First-principles data

PBEsol predicts that monoclinic In4Al2NSbAs4 (Pm) has a cell volume of 297.2 Å³, a number of formula units Z of 1 and a volume per atom of 24.77 Å³.
MACE-MPA-0 (machine-learned potential) gives Al2InGaO6 (R3) a cell volume (hexagonal axes) of 299.2 Å³ and a number of atoms in the cell of 30.